First-principles data

PET-MAD-S 1.6 (machine-learned potential) predicts that AlAuMgCa [C2/m] has a volume of the conventional unit cell (16 atoms) of 353.6 Å³ and a volume per atom of 22.10 Å³.
HSE predicts that Bi3Sn3Pd [I4mm] has a cell volume (14 atoms) of 376.0 Å³ and a volume per atom of 26.85 Å³.
GGA-PBEsol gives Zn2CsBO3Cl2 [R32] a unit-cell volume (hexagonal axes) of 611.6 Å³, a number of atoms in the cell of 27 and a volume per atom of 22.65 Å³.
r²SCAN+U predicts that KBe2CrF8 [R-3] has a unit cell volume (hexagonal axes) of 452.2 Å³, a number of formula units Z of 3 and a volume per atom of 12.56 Å³.
PET-OMat-S (machine-learned potential) predicts that ordered In0.2Al0.8As0.4Sb0.6 [Cm] has a conventional cell volume of 567.5 Å³ and a number of atoms in the cell of 20.
r²SCAN+rVV10 predicts that IrRu3 [P63/mmc] has a unit cell volume (8 atoms) of 108.4 Å³.
r²SCAN gives TaRbF6 [R-3] a unit cell volume (hexagonal axes) of 389.0 Å³ and a number of formula units Z of 3.
r²SCAN+rVV10 gives CoMo2Nb3 [P4/mmm] a conventional cell volume of 94.56 Å³ and a number of formula units Z of 1.
r²SCANh gives In20Bi11AgO48 [C2] a cell volume (160 atoms) of 2344 Å³.
GGA-PBEsol predicts that TiSrO3 [P4mm] has a cell volume V (5 atoms) of 59.21 Å³.
r²SCAN+U gives Ti3Fe3CsF22 [P1] a conventional cell volume (29 atoms) of 500.2 Å³.
GGA-PBEsol predicts that Mg2TaN3 [Cmc21] has a unit-cell volume (Z = 4) of 314.8 Å³.
SevenNet-0+D3(BJ) (machine-learned potential) gives LiRbCsSb [P21/m] (remark: doubtful: it relaxed to a cell whose proportions differ from the given one's by over 8%) a volume of the conventional unit cell of 324.3 Å³ and a number of atoms in the cell of 8.
r²SCAN predicts that CrCo2Sn [Fm-3m] has a unit cell volume (Z = 4) of 210.5 Å³ and a volume per atom of 13.16 Å³.
r²SCAN predicts that AlYIn2N4 [Pm] has a unit cell volume (Z = 1) of 117.6 Å³.
vdW-DF-cx gives Cs2AgInCl6 double perovskite [Fm-3m] a volume of the conventional unit cell of 1131 Å³ and a number of formula units Z of 4.